orthorhombic Ca1 O6 Sr1 Ti2 [Cmcm, orthorhombic] | r2SCAN | ρ_calc: 4.59 g cm⁻³ | E_compound − E_competing phases: 15 meV/atom | atomisation energy per atom: 6.46 eV per atom
2H-copper scandium oxide, (101̄1) facet, terminated by half a layer of Sc over O, from the bulk band edges | r2SCAN | surface ionization potential (IP): 3.42 eV
Ba3CaTe4 [Cmmm] | r2SCAN (remark: without LO-TO splitting) | top zone-centre optical mode: 153 cm⁻¹
rhombohedral Cd7 Se6 Te1 [R3m, rhombohedral] | MACE-MPA-0 (machine-learned potential) | isotropic shear modulus μ (Hill approximation): 12.85 GPa | aggregate Young's modulus Y (VRH): 34.68 GPa | C11: 60.02 GPa | C12: 29.70 GPa | C13: 25.38 GPa | C33: 63.59 GPa
L10 FePt [P4/mmm] | r2SCAN | ε1 at 633 nm: 4.4 | ε″(633 nm): 29
monoclinic Ge1 K1 La1 Se4 [P2₁, monoclinic], neutral vacancy on the Se sublattice (V_Se) (site 1 of 4), 28-atom supercell | r²SCAN+SOC | computed largest gap near EF: 1.945 eV | computed energy separation between the highest filled and lowest empty states: 1.945 eV
Cd3SSeTe [P63mc], Br substituting for S, 1 in 6 | MACE-MPA-0 (machine-learned potential) | substitution energy: -0.21 eV
rhombohedral As1 I1 Pb2 [R3̄m, rhombohedral] | r²SCAN+rVV10 | formation enthalpy: -0.37 eV per atom
La3AgSiS7 [P63] | r2SCAN | powder SHG coefficient: 2.45 pm/V | maximum SHG coefficient d for parallel pump and harmonic polarizations: 2.90 pm/V | Miller's ratio: 0.015 pm/V
monoclinic Cl6 Fe1 Pd1 [C2/c, monoclinic] | r²SCAN+U+rVV10 shifted to the HSE06 gap | refractive index n (λ → ∞): 2.25 | ε∞: 5.07 | optical constant n at 589 nm: 2.47 | optical anisotropy Δn in the long-wavelength limit: 0.165 | optical birefringence at 589 nm: 0.254 | threshold energy for direct absorption of 1 per micrometer: 1.91 eV
BaCeSn2S6 [Pmc21] | r2SCAN | density of states at the Fermi energy: 0.12 per eV per atom
orthorhombic B3 Ca1 Ga1 O7 [Cmme, orthorhombic] | r²SCAN, of the electrons alone, at long wavelengths | birefringence magnitude: 0.042 | refractive index (RI): 1.778
tetragonal Cu1 Ga1 Zr4 [P4/mcc, tetragonal] | r2SCAN | ρ_calc: 6.96 g cm⁻³
monoclinic Br2 Cl1 H1 Rb4 [P2/m, monoclinic] | MACE-MPA-0 (machine-learned potential) | lowest zone-centre optic mode frequency (negative when imaginary): 34.96 cm⁻¹
monoclinic Fe1 Na1 O8 Se2 [C2/m, monoclinic] | r²SCAN+U | electric field gradient Vzz at Se: -6.34 ×10²¹ V/m² | EFG asymmetry parameter η at the Se site: 0.30
In4Bi [P-3m1], +2.4% shear strain between [0001] and [11-20] | PBEsol | spectral reflectance at 589 nm: 86.64 % | optical constant n at 589 nm: 1.533 | k (589 nm): 6.284 | optical constant n at 193 nm: 0.151 | k (193 nm): 1.893
orthorhombic Mo1 Nb2 Ta1 W2 [Amm2, orthorhombic], (0 1 0) facet, 6.8 Å thick film | HSE06 | computed bandgap: 0.00 eV
LaPdGaAl [R3m], (11-20) surface, 4.2 Å film | r²SCAN+SOC | surface energy per unit area: 1.28 J/m²
monoclinic Ce1 Na2 Rb2 Se4 [C2/m, monoclinic] | r²SCAN+rVV10 | energy separation ΔE to the next valence band: 0.00 eV
tetragonal Ba5 Ga2 Sn1 [I4/mcm, tetragonal] | r2SCAN | electric field gradient Vzz at Ga: -5.38 ×10²¹ V/m² | EFG asymmetry parameter η at the Ga site: 0.16 | Ga quadrupolar coupling constant CQ (absolute value): 22.2 MHz | highest nuclear quadrupole resonance frequency of gallium: 11.2 MHz | electric field gradient Vzz at Sn: 3.25 ×10²¹ V/m² | EFG asymmetry parameter η at the Sn site: 0.00
tetragonal Co1 V8 [I4/mmm, tetragonal] | PBEsol+DMFT | largest persistent d-electron local moment in the paramagnet: 0.243 μ_B | maximum short-time (τ = 0) d-shell moment: 1.906 μ_B | quasiparticle mass enhancement: 1.304
monoclinic Ga2 La1 Ni4 Y2 [C2/m, monoclinic] | r2SCAN | bare Drude plasma energy: 3.26 eV | minimum unscreened plasma energy over polarizations: 2.42 eV | first (lowest) plasmon energy: 13.24 eV | plasmonic quality factor −ε1/ε2 at 633 nm: 0.18 | solar absorptance αs (opaque): 40 % | visible transmittance T_vis at a film thickness of 10 nm: 28 %
tetragonal Co1 Ni1 Rh6 [I4/mmm, tetragonal] | PBEsol | average volume per atom: 12.8 Å3/atom
kyanite-type Al2GeO5 [P-1], Ge on Al's site, site 2i at 0.04 0.32 0.3, in the growth that favours it most | r²SCAN with HSE06 band edges | defect formation energy at the valence band maximum (q = +1): -2.85 eV | defect formation energy at the valence band maximum (q = -1): 7.40 eV
tetragonal CsSH (cesium hydrogen sulfide) [I4/m, tetragonal], electron carriers | r²SCAN+SOC | peak thermoelectric power factor per relaxation time at 300 K: 4.8 ×10¹⁰ W/(m K² s) | peak thermoelectric power factor per relaxation time at 600 K: 18 ×10¹⁰ W/(m K² s) | peak thermoelectric power factor per relaxation time at 900 K: 36 ×10¹⁰ W/(m K² s)
RbAu(SeO4)2 [C2/m], at 300 K | r2SCAN | median group velocity of heat-carrying phonons: 1.8 km s⁻¹
ScTaNbO6 [P42nm] | r2SCAN | dNN(Ta–O): 1.96 Å | dNN(Nb–O): 2.01 Å | dNN(Sc–O): 2.07 Å
tetragonal Cr1 F6 Ta1 [P4/mmm, tetragonal] | PBEsol | N(E) within ~0.4 eV of EF: 0.420 states/eV per atom | spin polarisation in the vicinity of the Fermi level: -8.76 % | largest on-site spin moment: 3.252 μ_B
cubic CuS (cupric sulfide) [F4̄3m, cubic] | r2SCAN | reflectivity for light of wavelength 450 nm: 21 % | reflectivity for light of wavelength 550 nm: 82 % | reflectivity for light of wavelength 633 nm: 88 % | reflectivity for light of wavelength 650 nm: 88 %
orthorhombic Ag2 Bi1 O3 [Pnn2, orthorhombic], (0 1 0) facet | r2SCAN | surface energy per unit area: 0.76 J/m²
trigonal S (sulphur) [P3₂21, trigonal] | r²SCAN+rVV10 and r²SCAN | effective longitudinal optical phonon frequency: 24 meV
In2GaAlN4 [R3m] | r2SCAN | lowest zone-centre optic mode frequency (negative when imaginary): 66.72 cm⁻¹ | average lattice thermal conductivity at 300 K: 63.50 W/mK | in-plane (⊥ c) lattice thermal conductivity at 300 K: 72.08 W/mK | average κL at 300 K (isotopically pure): 65.33 W/mK